Computed values

Crystal	Space group	Case	Theory	Relaxation volume Ω$_{rel}$ of an interstitial oxygen atom [Å3]	net spin moment change of the simulation cell after inserting one oxygen atom [μ_B]	Magnitude of ΔV on incorporation of one O atom [Å3]
Sr$_{4}$Fe$_{4}$O$_{11}$	Cmmm	O$_\text{i}$	r2SCAN+U	-1.4	0.10	1.4